Simulation summary

With PET-OMat-S (machine-learned potential), we obtain for V₂CoNi₂Si₄ [P3m1, no. 156] an incompressibility of 156 GPa.

Calculations on NbCo₄B₂ [Cmmm, no. 65] with DFT (r2SCAN) yield an incompressibility of 256 GPa.

With DFT (r2SCAN), we obtain for Zr6Pt16Al7 [Fm-3m] an incompressibility of 200 GPa.

With DFT-PBEsol, we obtain for Nb₂WMo [C2/m, no. 12] an incompressibility of 241 GPa.

With PET-MAD-S 1.6 (machine-learned potential), we obtain for Nb5Mo [P4/mmm] an incompressibility of 120 GPa.

With r2SCAN+rVV10, we obtain for Ba₅GaI₅ [C2/m, no. 12] an incompressibility of 14 GPa.

Calculations on W₂Ir₃B₅ [Imm2, no. 44] with DFT (r2SCAN) yield an incompressibility of 324 GPa.

Calculations on LaScMgZn [P4mm] with DFT (r2SCAN) yield an incompressibility of 48 GPa.

With DFT-PBEsol, we obtain for InGa₅Sb₆ [P31m, no. 157] an incompressibility of 49 GPa.

With r2SCAN+rVV10, we obtain for Cs₄Si₄Te₃Se₇ [P2₁3, no. 198] an incompressibility of 11 GPa.

Calculations on WMo₂Mn [F-43m, no. 216] with vdW-DF3-opt2 yield an incompressibility of 281 GPa.

Calculations on V₂CoNiIr₂Al₂ [P-4m2, no. 115] with DFT (r2SCAN) yield an incompressibility of 225 GPa.